DFT results

formula	symmetry	theory	CV,m at 50 K [J/(mol K)]	CV,m at 100 K [J/(mol K)]	CV,m at 200 K [J/(mol K)]	CV,m at 298 K [J/(mol K)]	CV,m at 600 K [J/(mol K)]	CV,m at 1000 K [J/(mol K)]
Bi(SO4)F	C2/m	r²SCAN	37.8	68.6	102.9	123.9	154.0	165.9